| formula | space group | method | Re(ε) at 633 nm | dielectric loss factor ε″ at 633 nm wavelength |
|---|---|---|---|---|
| Ni-Al compound Ni₃Al₂ | P6₃/mmc | r2SCAN | -13 | 21 |